Calculated properties

- NbTiO4 (space group I4_1md, No. 109): r2SCAN+U B/G 2.22, P-wave velocity V_P 8.14 km s⁻¹, transverse sound velocity 4.32 km s⁻¹, v_m 4.83 km s⁻¹, Debye temperature 638 K, lower limit of lattice thermal conductivity 1.8 W/m-K
- full-Heusler Co2ScGe: r2SCAN density 7.43 g/cc, cohesive energy 4.75 eV/atom, density of states at the Fermi level 0.23 per eV per atom
- SnMg3Li2S6 (space group C2/m, No. 12): HSE06 computed E_gap 1.98 eV
- NiCoLa2 (space group P2_1/m, No. 11): r2SCAN La 5d electron count per atom (filled states) 2.4, occupied La 5d band centre relative to E_F -1.78 eV, La 4f electron count per atom (filled states) 0.2, occupied La 4f band centre relative to E_F -1.42 eV, Co 3d electron count per atom (filled states) 7.8, occupied Co 3d band centre relative to E_F -1.85 eV
- Rb2LiCmBr6 (space group Fm-3m, No. 225): r2SCAN+rVV10 E_above_hull 37 meV per atom, cohesive energy 3.61 eV/atom, density 4.56 g/cc, net magnetisation 7 μB per formula unit, SOC-corrected formation energy -1.967 eV/atom
- CrK2O2 (space group P-3m1, No. 164): BLYP (remark: without LO-TO splitting) ω_max(Γ) 482 1/cm
- AlZn6Ta (space group P4/mmm, No. 123): PBEsol c33 156.0 GPa, c44 64.76 GPa, ν (Hill average) 0.279, isotropic aggregate V_P 4.707 km s⁻¹, shear sound speed (polycrystalline) 2.606 km s⁻¹, Debye temperature from elastic constants 354.3 K
- (110)-oriented BiMnO4 surface (space group I4_1/amd, No. 141), 7.7 Å slab: HLE16 net magnetization 0.33 μ_B/atom
- AgSnSbS4 (space group Imma), electrons: HSE06 + SOC Seebeck coefficient S at room temperature and doping concentration 1e+18 cm⁻³ -348 uV/K, Seebeck coefficient S at room temperature and doping concentration 1e+19 cm⁻³ -164 uV/K, Seebeck coefficient S at room temperature and doping concentration 1e+20 cm⁻³ -58 uV/K
- CdAg2SiSe4 (space group I-4, No. 82): r2SCAN+rVV10 V/N 25.3 Å³ per atom
- Sn4BiS7 (space group Cm, No. 8): r2SCAN+rVV10 minimum Sn–S interatomic distance 2.53 Å, minimum Bi–S interatomic distance 2.65 Å
- PuAg2I6 (space group R3, No. 146): r2SCAN+rVV10 mean Bader charge on silver atoms 0.40 e, mean Bader charge on plutonium atoms 1.80 e, mean Bader charge on iodine atoms -0.43 e
- Sr8Ba7 (space group P4_2/mnm, No. 136): r2SCAN V/N 62.0 Å³ per atom
- Cu2FeF6 (space group P21212): r2SCAN+U net magnetization 0.00 μ_B/atom
- SnZnSrSe4 (space group Ama2, No. 40): HSE06 computed E_gap 2.69 eV [measured: SnZnSrSe4 (orthorhombic): band gap = 2.14 eV]
- SrFeN3 (space group Cmcm): r2SCAN electron effective mass for density of states calculations 1.8 mₑ, conduction band effective density of states N_c at room temperature 5.9e+19 per cm³, separation between the lowest conduction band and the next one of the same spin 0.53 eV, valence-band hole effective mass 2.0 mₑ, hole density-of-states effective mass 3.4 mₑ, VB effective density of states at room temperature 1.5e+20 per cm³